Calculated properties

DFT (r2SCAN) predicts that rhombohedral LiHF$_2$ (lithium bifluoride) in #166 (remark: without LO-TO splitting) has a highest-frequency Γ mode without LO–TO splitting of 1519 1/cm.

DFT (r2SCAN) gives monoclinic magnesium gold fluoride (MgAuF$_4$) in #14 a minimum optical phonon frequency ω$_{min}$ at the Γ point (imaginary modes negative) of -135.7 1/cm.

DFT (r2SCAN) gives Sc4NCl6 in Pbam an unscreened intraband plasma energy of 1.76 eV, a lowest principal unscreened plasma frequency of 0.47 eV, a lowest plasmon energy of 1.58 eV, a spectral width of the transmission window above the plasmon of 0.00 eV, a total solar absorptance of an opaque surface of 70 % and a T$_{vis}$ of a 10 nm film of 56 %.

r2SCAN+SOC predicts that holes in Sr-hardystonite (strontium zinc silicate) has a Seebeck coefficient S at T = 300 K and doping concentration 1e+18 cm⁻³ of 612 μV K⁻¹, a Seebeck coefficient S at T = 300 K and doping concentration 1e+19 cm⁻³ of 415 μV K⁻¹ and a Seebeck coefficient S at T = 300 K and doping concentration 1e+20 cm⁻³ of 221 μV K⁻¹.

DFT (r2SCAN) predicts that monoclinic Ca1 Ge1 Ir1 O5 in #15 has a 2p-projected electron count per O site in the occupied bands of 5.0 and a centroid of the occupied O 2p PDOS (E$_{VBM}$ = 0) of -4.37 eV.

DFT (r2SCAN) predicts that Ti3AlC2 on AlAs(001) has an interface energy per unit area of 0.34 J/m2.

r2SCAN+rVV10 predicts that rhombohedral potassium lead chloride (K$_4$PbCl$_6$) in #167 has a shortest Pb–Cl distance of 2.85 angstrom and a shortest K–Cl distance of 3.12 angstrom.

DFT (r2SCAN) predicts that trigonal lanthanum magnesium palladium phosphide (LaMgPd$_2$P$_2$) in #164 has a median phonon energy weighted by contribution to the resistivity at 77 K of 6.0 meV.

r2SCAN+rVV10 gives rhombohedral silver tin telluride (Ag$_7$SnTe$_6$) in #146 a density of electronic states at ε$_F$ of 0.45 per eV per atom.

r2SCAN+rVV10 gives monoclinic gallium zirconium fluoride (Ga$_2$ZrF$_6$) in #12 a 4s-projected electron count per Ga site in the occupied bands of 1.6, a centroid of the occupied Ga 4s PDOS (E$_{VBM}$ = 0) of -2.98 eV, a 4p-projected electron count per Ga site in the occupied bands of 0.7, a centroid of the occupied Ga 4p PDOS (E$_{VBM}$ = 0) of -4.18 eV, a 4d-projected electron count per Zr site in the occupied bands of 1.5 and a centroid of the occupied Zr 4d PDOS (E$_{VBM}$ = 0) of -6.80 eV.

r2SCAN and r2SCAN+rVV10 gives triclinic I2 Pd1 Te1 in #2 a clamped-ion dielectric permittivity ε(∞) of 15.2, an ionic part of the relative permittivity of 22.5, an optical index n of 3.90, a birefringence δ of 1.282, a normal-incidence reflectance below the band gap of 0.351 and an α$_{el}$ of 24.7 Å³ per formula unit.

hybrid DFT (HSE06) gives gadolinium replacing tantalum in a-O$_{71.43}$Ta$_{28.57}$ (site average) (remark: this method missed its lab check; a learned potential made the glass) an E$_{vert}$(-1→-2) referenced to the valence band maximum of 3.45 eV and an energy separation from the vertical -1 → -2 level up to the conduction band edge of 1.43 eV.

HSE06+SOC predicts that rhombohedral Cd1 In4 P4 S1 in #160 has a relaxation-time-normalized electrical conductivity of the undoped crystal parallel to the a axis at 900 K of 0.0016 ×10¹⁸ per Ω m s and an intrinsic σ/τ along c at 900 K of 0.0013 ×10¹⁸ per Ω m s.

vdW-DF3-opt1 gives trigonal strontium silver sulfide (SrAg$_2$S$_2$) in #164 a minimum optical phonon frequency ω$_{min}$ at the Γ point (imaginary modes negative) of 68.55 1/cm.

HSE06+SOC predicts that holes in 1T-platinum disulfide has a Seebeck coefficient S at T = 300 K and doping concentration 1e+18 cm⁻³ of 593 μV K⁻¹, a Seebeck coefficient S at T = 300 K and doping concentration 1e+19 cm⁻³ of 396 μV K⁻¹, a Seebeck coefficient S at T = 300 K and doping concentration 1e+20 cm⁻³ of 208 μV K⁻¹ and a Seebeck coefficient S at T = 300 K and doping concentration 1e+21 cm⁻³ of 55 μV K⁻¹.

DFT (r2SCAN) gives monoclinic Al2 In4 N1 Sb5 in #6 a crystallographic density D$_x$ of 5.366 g/cm³, an average nearest-neighbor distance of 2.539 angstrom, a unit-cell parameter a of 7.565 angstrom, a lattice parameter b of 4.352 angstrom, a unit cell dimension c of 10.68 angstrom and an angle between the a and c axes of the conventional cell of 90.33 degrees.

DFT (r2SCAN) gives Tb3NS3 in Pnma (at 600 K) a κ$_L$ of 1.4 W/m-K, an isotopically pure κ$_{ph}$ of 1.4 W/m-K, a κ$_{lat}$ (grain size 100 nm) of 1.2 W/m-K, a thermal diffusivity of the lattice of 0.73 mm²/s, a volumetric heat capacity at constant volume of 1.89 MJ/(m³ K) and a mode-heat-capacity-weighted average anharmonic linewidth as a percentage of frequency of 3.9.

r2SCAN+rVV10 predicts that the Ni$_3$Sn$_4$ (001) [C2/m]/MnPt (001) [P4/mmm] interface has a minimum distance across the interface d$_{min}$ of 2.61 angstrom.

hybrid DFT (HSE06) gives triclinic C$_{11}$H$_{16}$Cu$_3$N$_6$OS$_3$ in #2 a maximum absolute local magnetic moment on Cu (atomic-sphere integration) of 0.66 μ_B.

r2SCAN+rVV10 gives Sc(AsF6)F2 in P42/m a crystallographic density D$_x$ of 2.30 g/cm³, an E$_{hull}$ (compound itself excluded from the hull) of 10 meV per atom and an E$_{coh}$ of 4.49 eV/atom.

DFT (LDA) gives Sc3RuCo2Ga3 in P-62m (remark: doubtful) a maximum spin magnetic moment on a single atom of 0.000 μ_B.

DFT (r2SCAN) gives monoclinic Lu4 S4 Se1 Te1 in #12 an electron effective mass of 0.37 m0.

DFT (LDA) predicts that trigonal cesium lithium chromium hydride (Cs$_2$LiCrH$_6$) in #164 (remark: doubtful: it includes the strain energy of another functional's geometry) has an E$_{form}$ of -0.41 eV/atom.

r2SCAN+rVV10 predicts that monoclinic Ba1 Ge1 S2 in #14 (temp. 300 K) has a median speed of the phonons responsible for heat conduction along the hardest heat-flow direction of 1.1 km/s and a median heat-carrier lifetime in the least thermally conductive direction of 4.6 ps.